We ran ensemble Monte Carlo (on r2SCAN's valleys corrected by HSE06) on lithium copper gallium sulfide (LiCuGa₂S₄) [I4̄] and found that its drop in electron drift velocity from its peak to its value at twice the peak field is 28 %, its peak drift velocity v_p of electrons is 1.51 10⁷ cm/s, its field E at which electron v_d reaches 90% of v_max is 56 kV/cm, its Monte Carlo electron mobility along the field is 440 cm²/(V s), its electric field at peak electron drift velocity is 81 kV/cm and its average energy per electron in an electric field of 100 kV/cm is 0.282 eV.